Computed values

Formula  Space group  Theory  Energy at which direct absorption first reaches 1 per micrometre [eV]  Computed offset of the absorption onset above the band gap [eV]  Energy at which direct absorption first reaches 10 per micrometre [eV]  Coefficient of direct absorption for 589 nm light [per μm]  η_max of an ideal 0.5 μm thick solar cell (direct transitions only) [%]
Hf3O3N2  Cmcm, #63  r2SCAN shifted to the HSE06 gap  4.75  0.17  4.91  0.00  0.0
FrRb2I3  P-3m1, #164  r2SCAN+rVV10 shifted to the HSE06 gap  4.76  0.03  5.55  0.00  0.0
Fe(N2H4)(PO4)  Pccn, #56  r2SCAN shifted to the HSE06 gap  3.45  0.04  3.85  0.00  1.5
Bi2(SeO3)2(SeO4)  C2/c  r2SCAN shifted to the HSE06 gap with spin–orbit coupling  4.66  0.12  4.77  0.00  0.0